Computed values

AgBiP$_2$S$_6$ in P-1, conduction electrons by HSE06 + SOC → highest power factor over relaxation time (300 K) 2.9 ×10¹⁰ W/(m K² s), highest power factor over relaxation time (600 K) 7.0 ×10¹⁰ W/(m K² s), highest power factor over relaxation time (900 K) 9.6 ×10¹⁰ W/(m K² s)